Simulation summary

We ran SCAN on the (010) surface of ZnAs (space group Pbca) (11.0 Å film) and found that its surface ionization energy is 4.94 eV.